Calculated properties

Compound & Space group & Method & Result \\
\hline
Cs₂KScV₂O₈ & P3m1, No. 156 & DFT-PBE & unit cell volume (14 atoms) 250.7 Å³; volume per atom 17.91 Å³ \\
Nb₂MoRh & P4₂/mmc, No. 131 & DFT (r2SCAN) & unit cell volume (8 atoms) 131.1 Å³ \\
Li₄AuNI₂ & Immm, No. 71 & rev-vdW-DF2 & unit cell volume (Z = 2) 342.9 Å³ \\
CH₃N₃O₂S & P1̄, No. 2 & rVV10 & unit cell volume (Z = 2) 223.3 Å³; volume per atom 11.17 Å³ \\
Mg₂RuB₂ & Immm, No. 71 & DFT (r2SCAN) & unit cell volume (Z = 2) 118.5 Å³; volume per atom 11.85 Å³ \\
In3Al2AsSb4 & R3m & r2SCAN+D4 & unit cell volume (hexagonal axes) 933.9 Å³; number of formula units Z 3 \\
RaCa2Sb2 & P-3m1 & DFT (r2SCAN) & unit cell volume 203.1 Å³; number of atoms in the cell 5; volume per atom 40.62 Å³ \\
Y₂B & R3̄m, No. 166 & SOGGA & unit cell volume (hexagonal axes, 9 atoms) 214.5 Å³ \\